Simulation summary

Ba2IrNbO6 (Fm-3m) | r2SCAN meta-GGA | magnetization M: 0.00 Bohr magnetons per atom